{"formula": "cubic Hf3N4", "xc": "GGA-PBE", "unit cell volume (Z = 4) [Å³]": 302.2}
{"formula": "barium lead osmium oxide BaPbOsO6", "sg": "C2", "xc": "r²SCAN", "unit cell volume (Z = 2) [Å³]": 305.4}
{"formula": "KSr2AsO", "sg": "P4/mmm", "xc": "GGA-PBEsol", "unit cell volume (5 atoms) [Å³]": 122.1}
{"formula": "D019 MoRh3", "sg": "P63/mmc", "xc": "LDA", "unit cell volume (Z = 2) [Å³]": 108.4, "volume per atom [Å³]": 13.55}
{"formula": "Ni3In2Bi intermetallic", "sg": "P-6m2", "xc": "GGA-PBEsol", "unit cell volume (6 atoms) [Å³]": 105.4}
{"formula": "lithium tin bromide LiSnBr3", "sg": "R3c", "xc": "r2SCAN+rVV10", "unit cell volume (hexagonal axes) [Å³]": 862.2, "number of formula units Z": 6}
{"formula": "rucklidgeite (PbBi2Te4)", "sg": "R-3m", "xc": "r2SCAN+rVV10", "unit cell volume (hexagonal axes) [Å³]": 727.0, "number of atoms in the cell": 21}
{"formula": "cesium copper mercury chloride CsCuHg2Cl8", "sg": "P-1", "xc": "r2SCAN+rVV10", "unit cell volume (12 atoms) [Å³]": 341.0}
{"formula": "Sn3SeS5", "sg": "P3m1", "xc": "r2SCAN+D3(BJ)", "unit cell volume [Å³]": 211.9, "number of atoms in the cell": 9}
{"formula": "barium tungsten nickel arsenide BaWNiAs2", "sg": "I-4m2", "xc": "GGA-PBEsol", "unit cell volume (Z = 2) [Å³]": 208.1}
{"formula": "Zn2GaPN4", "sg": "Pmn21", "xc": "r²SCAN", "unit cell volume (Z = 2) [Å³]": 169.8}
{"formula": "cesium copper sulfide CsCu3S2", "sg": "P-3m1", "xc": "r2SCAN+rVV10", "unit cell volume (6 atoms) [Å³]": 157.2}